InNi8CuSn2 in P3m1 was studied in r²SCAN, where its average DOS within approximately ±0.4 eV of the Fermi level equals 0.806 states/eV per atom.

W2Rh2CuAl3 in P4mm, tetragonal was studied in HSE, where its volume equals 14.3 Å3/atom.

RbSrCl3 in Pnma, orthorhombic was studied in r²SCAN+rVV10, where its mean net atomic charge of Rb from Bader analysis equals 0.87 e, its mean net atomic charge of Sr from Bader analysis equals 1.62 e and its mean net atomic charge of Cl from Bader analysis equals -0.83 e.

Rb4Zn7As7 in Cmcm, orthorhombic was studied in r²SCAN+rVV10, where its shortest Zn–As bond length equals 2.42 Å, its nearest-neighbour As–As distance equals 2.50 Å and its shortest Rb–As bond length equals 3.36 Å.

Within r²SCAN + spin-orbit coupling, FrClF4 in Immm, orthorhombic is found to have a r2SCAN-calculated gap including spin-orbit effects of 4.03 eV.

In2Si2O7 in C2/m (+2% uniaxial strain along [001]) was studied in HSE06@PBE, where its computed E_g^dir equals 4.680 eV.

ScZr2Se in Cmcm, orthorhombic was studied in r²SCAN, where its absolute value of eQV_zz/h at the zirconium nucleus equals 11.7 MHz, its highest pure quadrupole resonance frequency of zirconium equals 3.31 MHz, its V_zz at the Se nucleus equals -8.27 ×10²¹ V/m² and its asymmetry parameter of the electric field gradient at Se equals 0.16.

Br on Se's site in β-InSe in P63/mmc (in the growth that favours it most) was studied in r²SCAN+rVV10 with HSE06 band edges, where its defect formation energy at the valence band maximum (q = +1) equals -0.01 eV, its defect formation energy at the valence band maximum (q = 0) equals 1.17 eV and its defect formation energy at the valence band maximum (q = -1) equals 2.47 eV.

Within r²SCAN+rVV10, neutral V_As in YNbAsO in P4/nmm, tetragonal (32-site supercell, all Δμ = 0 relative to the elemental phases) is found to have an energy of formation of 3.25 eV.

Within r²SCAN, MgAu6Ge2 in C2/m, monoclinic is found to have an unscreened Drude plasma frequency ħω_p of 5.75 eV, a minimum Drude plasma frequency over polarization directions of 5.54 eV, a lowest bulk plasmon energy of 10.85 eV, a quasi-static Q_LSPR (−ε_1/ε_2) at 633 nm of 0.63, a solar-weighted absorptance of an optically thick sample of 30 % and a light transmittance τ_v of a 10 nm layer of 24 %.

NaHgRhF6 in P-31c, trigonal was studied in r²SCAN, where its V_zz at the F nucleus equals 15.4 ×10²¹ V/m² and its asymmetry parameter of the electric field gradient at F equals 0.39.

Within LDA, GaSnO2 in R-3m, rhombohedral is found to have a computed band-gap energy of 0.00 eV.

Within r²SCAN+U+rVV10, ZnMnCl4 in R-3m, rhombohedral is found to have a volume of 21.8 Å3/atom.

GaAlB2As3P in Pm, monoclinic was studied in r²SCAN, where its volume equals 17.6 Å3/atom.

Pd6Au5In in Immm, orthorhombic was studied in r²SCAN+SOC, where its average DOS within approximately ±0.4 eV of the Fermi level equals 0.430 states/eV per atom.

BaSiF6 in R-3m was studied in HSE, where its computed band-gap energy equals 10.04 eV.

Within r²SCAN, GdPd2Ge2 in I4/mmm, tetragonal is found to have a color coordinate L* of 74, a CIELAB a* of 3, a color parameter b* of 10 and a CIELAB chroma of 10.

Within r²SCAN, Ba3Sb2O7 in I4/mmm, tetragonal is found to have a formation energy per atom of -2.29 eV atom⁻¹.

Within vdW-DF-cx, Pt substituting for Pd in CaPd2Zn2 in P4/mbm (1 in 12) (remark: doubtful: it includes the strain energy of another functional's geometry) is found to have a substitution energy E_sub of -0.37 eV.

Within r²SCAN+rVV10, Na2UPu2S6 in C2/m, monoclinic is found to have a m*_h,a of 0.80 m_0, a m_h* along b of 2.6 m_0 and a m_h* (⊥ ab plane) of 24 m_0.

Within PET-OMAD-S (machine-learned potential), Ga5N3Se2S in Pmm2, orthorhombic is found to have a polycrystalline shear wave velocity of 3.279 km/s and a Debye temperature Θ_D from the average sound velocity of 433.9 K.

Within r²SCAN+rVV10, Fm-3m Ag(100) on P-62m SrAs(10-10) is found to have a shortest distance across the interface of 2.70 Å and an interface dipole potential step ΔV of 1.60 eV.

Sc2Se3 (scandium(III) selenide) in Fddd, orthorhombic (uniaxial strain ∥ [001]: -1.5%) was studied in GGA-PBEsol (remark: doubtful: the gap is so narrow that the bands may be inverted), where its effective mass of electrons equals 0.35 m_0.

BaPd4Pt in Cmmm, orthorhombic was studied in r²SCAN, where its formation energy per atom equals -0.42 eV atom⁻¹.